1. Ca2RuPd in Fm-3m: r2SCAN+rVV10 (remark: the magnetic order is undecided) net moment 0.00 μB/atom
2. BaGa2As2 in P21/c: r2SCAN+rVV10 net moment 0.00 μB/atom
3. Sc2Ge2O7 in C2/c: DFT (r2SCAN) net moment 0.00 μB/atom
4. orthorhombic PdIF in Pca21, #29: r2SCAN+rVV10 net moment 0.00 μB/atom
5. rhombohedral RaPb2As2 in R-3m, #166: r2SCAN+rVV10 net moment 0.00 μB/atom
6. trigonal MnNi2P2 in P-3m1, #164: r2SCAN+rVV10 net moment 0.00 μB/atom
7. orthorhombic Lu2CuO4 in Cmce, #64: DFT (r2SCAN) net moment 0.00 μB/atom
8. hexagonal Ba2SrCl6 in P-62m, #189: r2SCAN+rVV10 net moment 0.00 μB/atom